Q: What does r²SCAN+rVV10 shifted to the HSE06 gap give for TaSe4Cl6 (P-1)?
A: The RI (long-wavelength limit) is 2.28, the ε_inf is 5.18, the real part of the complex refractive index at 589 nm is 2.40, the birefringence Δn at long wavelengths is 0.468, the birefringence at 589 nm is 0.659 and the absorption threshold for vertical transitions at α = 1 μm⁻¹ is 1.38 eV.

Task: estimate the r2SCAN result for BaPdAgGa (R3m).
Answer: DOS within ~0.2 eV of E_F 0.557 states/eV per atom and average Fermi velocity 5.663 10⁵ m/s

Q: What does r2SCAN give for Li2SnTeO6 (Pnn2)?
A: The vib. free energy (50 K) is 73 meV per atom, the vib. free energy (100 K) is 72 meV per atom, the vib. free energy (200 K) is 65 meV per atom, the vib. free energy (298 K) is 51 meV per atom, the vib. free energy (600 K) is -27 meV per atom and the vib. free energy (1000 K) is -184 meV per atom.

Q: What does r2SCAN give for IrSi2 (Cmce)?
A: The Ir 5d partial density of states at the Fermi level per eV per Ir atom is 0.17 and the Si 3p partial density of states at the Fermi level per eV per Si atom is 0.10.

Q: What does r²SCAN+U give for Ti2V2O7 (C2/m)?
A: The magnetization M is 0.00 μB/atom.

Q: What does r2SCAN give for ScV5Si5 (C2/m)?
A: The 3d orbital population per Sc atom (occupied states) is 2.1, the E_F-referenced center of mass of the occupied Sc 3d partial DOS is -2.31 eV, the 3d orbital population per V atom (occupied states) is 4.1, the E_F-referenced center of mass of the occupied V 3d partial DOS is -1.93 eV, the 3p orbital population per Si atom (occupied states) is 3.0 and the E_F-referenced center of mass of the occupied Si 3p partial DOS is -3.72 eV.

Q: What does HSE06 + spin-orbit coupling give for Bi3InS6 (R3m)?
A: The Seebeck tensor component S_aa at 600 K without doping is -476 μV K⁻¹ and the Seebeck tensor component S_aa at 900 K without doping is -350 μV K⁻¹.

Task: estimate the r²SCAN+rVV10 result for TlSn2Br6 (C2/m).
Answer: volume-specific absorption cross-section σ_abs/V of a small sphere in H₂O (400–700 nm) 8.3 μm²/μm³ and volume-specific absorption cross-section σ_abs/V of a small sphere in H₂O (700–1350 nm) 15 μm²/μm³

Q: What does r2SCAN give for Rh2Pt3Zn3 (Pmmm)?
A: The mass fraction released as Zn in the first step is 9.9 %.

Task: estimate the r2SCAN result for the (211) surface of cubic BaFeO3 (Pm-3m).
Answer: molecular NH3 adsorption energy (DFT, r2SCAN) -0.69 eV

Q: What does r²SCAN+D3(BJ) give for MgAu2F12 (P-4m2) (under 1 GPa pressure)?
A: The computed electronic band gap is 1.72 eV.

Task: estimate the r2SCAN result for ZnGe(SO4)3 (R3c).
Answer: bulk-to-shear modulus ratio 1.85, longitudinal sound velocity 6.20 km/s, transverse acoustic velocity 3.47 km/s, average acoustic velocity 3.87 km/s, T_D 496 K and κ_ph,min 1.4 W/(m·K)